{"formula": "SrPd2P3 (strontium palladium phosphide)", "sg": "P21/c, #14", "xc": "DFT-r2SCAN", "CBM effective mass [mₑ]": 0.59}